Simulation summary

Sc3GaO4 [P-3m1] was studied in r2SCAN, where its unit cell volume equals 119.5 Å³, its number of atoms in the cell equals 8 and its volume per atom equals 14.94 Å³.

Within PBE0-1/3, Fr2K2OI2 [I4/mmm] is found to have a unit cell volume of 589.5 Å³ and a number of atoms in the cell of 14.

Within r2SCAN, RuNbO4 [I-4m2] is found to have a unit cell volume of 147.9 Å³ and a number of formula units Z of 2.

Within MACE-MPA-0 (machine-learned potential), Al4PAs2Sb [#8] is found to have a unit cell volume of 383.0 Å³, a number of atoms in the cell of 16 and a volume per atom of 23.94 Å³.

Within LDA, Mg2GeSi [Amm2] is found to have a unit cell volume of 148.0 Å³, a number of formula units Z of 2 and a volume per atom of 18.50 Å³.

monoclinic TaBiBa2O6 was studied in MACE-MPA-0 (machine-learned potential), where its unit cell volume (20 atoms) equals 326.3 Å³ and its volume per atom equals 16.32 Å³.

AgPd [#221] was studied in PBEsol, where its unit cell volume equals 31.23 Å³ and its number of formula units Z equals 1.

Within r2SCAN, Y3N2 [R-3m] is found to have a unit cell volume (hexagonal axes, 15 atoms) of 277.7 Å³.